DFT results

formula	symmetry	functional	remark	result
HfP₂Sc	R3̄m	DFT-r2SCAN	-	unit cell volume (hexagonal axes) 218.8 Å³; number of formula units Z 3
BiSeI	P21/m	r2SCAN+D3(BJ)	-	unit cell volume 216.0 Å³; number of formula units Z 2; volume per atom 35.99 Å³
Al₂Ni	P3̄m1	EAM (force field)	doubtful: it relaxed to a cell whose proportions differ from the given one's by over 8%	unit cell volume 44.54 Å³; number of formula units Z 1; volume per atom 14.85 Å³
ordered In₀.₂₅Al₀.₇₅As₀.₅P₀.₅	Pmm2	DFT-r2SCAN	-	unit cell volume 182.7 Å³; number of atoms in the cell 8
Ag4CdFe2TiO8	C2/m	DFT-r2SCAN	-	unit cell volume 419.5 Å³; number of formula units Z 2
AuTaCl6	R-3	DFT-r2SCAN	-	unit cell volume (hexagonal axes, 24 atoms) 591.2 Å³; volume per atom 24.64 Å³
Hg₄Se₂Te₅Zn₃	R3m	DFT-r2SCAN	-	unit cell volume (hexagonal axes) 1291 Å³; number of formula units Z 3
Cu₃Pt	Fmmm	mBEEF	-	unit cell volume 196.7 Å³; number of atoms in the cell 16